[r2SCAN+U] MnGaF₅ (space group C2/c, no. 15): 3d-projected electron count per Mn site in the occupied bands = 5.1, occupied Mn 3d band center relative to the valence band maximum = -1.65 eV, 4s-projected electron count per Ga site in the occupied bands = 0.4, occupied Ga 4s band center relative to the valence band maximum = -7.83 eV, 4p-projected electron count per Ga site in the occupied bands = 0.5, occupied Ga 4p band center relative to the valence band maximum = -5.62 eV
[r²SCAN] CaAu₂Zn₂Ga (space group P3̄m1, no. 164): modulus of rigidity = 18.9 GPa, Young's modulus E = 52.0 GPa, transverse contraction ratio = 0.38, mass density = 9.21 g/cm³, bulk modulus under hydrostatic loading = 62.3 GPa, universal anisotropy factor AU = 1.3
[r2SCAN+rVV10] MgIn₂Se₂I₂ (space group R3̄m, no. 166): modulus of rigidity = 13 GPa, Young's modulus E = 33 GPa
[r²SCAN] Ti₄SnC₂Bi (space group P6̄m2, no. 187): mean Ti Bader volume = 10.1 Å3, mean Sn Bader volume = 26.8 Å3, mean C Bader volume = 14.4 Å3, mean Bi Bader volume = 27.7 Å3
[r2SCAN+rVV10] C₁₄H₉BrN₄O (space group C2/m, no. 12): Vzz(O) = -17.9 ×10²¹ V/m², asymmetry parameter of the electric field gradient at O = 0.23, magnitude of the O quadrupole coupling constant = 11.1 MHz, frequency of the uppermost O NQR line = 3.29 MHz, Vzz(Br) = 77.3 ×10²¹ V/m², asymmetry parameter of the electric field gradient at Br = 0.10
[SevenNet-0 (machine-learned potential)] chalcopyrite magnesium silicon arsenide, -3% isotropic strain within the (100) plane: average volume per atom = 23.5 Å3/atom
[r²SCAN] Ca₅Pt₃ (space group P6₃/mcm, no. 193): lightness (L*) = 80, a* = 0.00, b* value = 22, chroma C* = 22
[PBEsol] Y₂AsTe (space group R3̄m, no. 166), lattice parameters set to Sc₂AsTe values (remark: without LO-TO splitting): highest Γ-point phonon frequency = 268 cm-1
[PBEsol] In₂NP (space group P3m1, no. 156), ordered, space group P3m1, 38% unlike pairs: average volume per atom = 20.0 Å3/atom
[r²SCAN] Ca₆In₅Sn (space group Cmmm, no. 65): ħω_p = 5.04 eV, RMS Fermi velocity = 7.93 ×10⁵ m/s, ρλ = 16.1 ×10⁻¹⁶ Ω m², lowest plasma frequency ωp = 5.01 eV, maximum plasma frequency = 5.07 eV, product of bulk resistivity and mean free path (ρ0λ) along the optimal axis = 15.5 ×10⁻¹⁶ Ω m²
[PET-OMAD-S (machine-learned potential)] PtAgBi2 (space group P-3m1) (remark: without LO-TO splitting): highest Γ-point phonon frequency = 162 cm-1
[r²SCAN] YNi₂Zn (space group P6₃/mmc, no. 194): resistivity × MFP, worst axis = 14.8 ×10⁻¹⁶ Ω m²
[HSE06+D3(BJ)] C10H8BrN3O2 (space group P21/m), +2% biaxial strain in the (001) plane (remark: doubtful: the result may have an error that comes from the set-up or the analysis): mh* (harmonic average over directions) = 4.493 m₀
[r²SCAN] Sc4Ag3Au2 (space group P-3m1): imaginary dielectric function ε2 (interband only) at 0.5 eV = 89, imaginary dielectric function ε2 (interband only) at 0.75 eV = 61, imaginary dielectric function ε2 (interband only) at 1 eV = 45, imaginary dielectric function ε2 (interband only) at 1.25 eV = 25, imaginary dielectric function ε2 (interband only) at 1.5 eV = 17, imaginary dielectric function ε2 (interband only) at 2 eV = 9.6
[HSE06] CaGaH₅ (space group P2₁, no. 4): computed minimum direct band gap = 3.888 eV
[PET-OMat-S (machine-learned potential)] SrPbZn2Cl8 (space group I-4): elastic stiffness coefficient c44 = 9.50 GPa, Poisson's ratio (Voigt–Reuss–Hill average) = 0.348, polycrystalline longitudinal sound velocity = 3.573 km s⁻¹, polycrystalline transverse sound velocity = 1.725 km s⁻¹, Debye characteristic temperature from elastic data = 194.1 K
[WC] scandium polonide (space group P6₃/mmc, no. 194): DOS within ~0.2 eV of EF = 0.950 states/eV per atom
[r²SCAN] ZrSiO4 (space group I41/amd), substrate: sapphire(0001): misfit strain for the best simple match to sapphire(0001) = 14.4 %, minimum lattice-matching area on a sapphire(0001) substrate at 2% tolerance = 157 Å²
[r²SCAN] ScMn₆Ge₆ (space group P6/mmm, no. 191): Sc RMS displacement per axis at 298 K = 0.077 angstrom, Mn RMS displacement per axis at 298 K = 0.062 angstrom, Ge RMS displacement per axis at 298 K = 0.072 angstrom
[r2SCAN+rVV10 with HSE06 band edges] P-3m1 CaMg2Bi2(0001) on I41/a BaMoO4(001): ΔEv (CaMg₂Bi₂ relative to BaMoO₄) = 5.42 eV, ΔEc (CaMg₂Bi₂ relative to BaMoO₄) = 0.468 eV
[PET-OMat-S (machine-learned potential)] Ti2GaN (space group R-3m): VRH shear modulus G = 82.62 GPa, polycrystalline Young's modulus (Hill) = 207.7 GPa, elastic stiffness coefficient c11 = 260.7 GPa, elastic stiffness coefficient c12 = 73.13 GPa, elastic stiffness coefficient c13 = 83.74 GPa, elastic stiffness coefficient c33 = 279.1 GPa
[DD-r2SCANH] SrSc₂S₄ (space group I422, no. 97): computed energy gap = 3.36 eV
[r2SCAN+rVV10] amorphous Hf53Al47 oxynitride with 20% N (remark: a learned potential made the glass): harmonic specific heat at 100 K = 0.128 J/(g K), harmonic specific heat at 150 K = 0.200 J/(g K), harmonic specific heat at 200 K = 0.261 J/(g K), harmonic specific heat at 250 K = 0.310 J/(g K), harmonic specific heat at 300 K = 0.347 J/(g K), harmonic specific heat at 400 K = 0.396 J/(g K)
[r2SCAN+U+rVV10] cobalt(II) bromide (space group P3̄m1, no. 164): cell parameter a = 3.745 angstrom, unit-cell parameter c = 6.101 angstrom [expt.: a = 3.728 Å (CdI2 type)]